Calculated properties

| Compound | Symmetry | Method | Birefringence Δn (λ = 248 nm, HSE06 bands) | HSE06 refractive index at 248 nm |
|---|---|---|---|---|
| BiGaO3 | Pcca | DFT-HSE06 | 0.464 | 2.74 |